First-principles data

compound; space group; theory; result
ZrTiGe2Si2; C2; MACE-MPA-0 (machine-learned potential); "unit cell volume 193.6 Å³; number of formula units Z 2; volume per atom 16.13 Å³"
TaW6; R-3m, no. 166; GFN1-xTB (tight binding); "volume of the unit cell (hexagonal axes) 348.7 Å³; number of formula units Z 3"
HfSSe; P3m1, no. 156; optB88-vdW; "unit cell volume (3 atoms) 71.76 Å³; volume per atom 23.92 Å³"
GaSb; I-4m2, no. 119; r²SCAN+rVV10; unit-cell volume (Z = 2) 92.32 Å³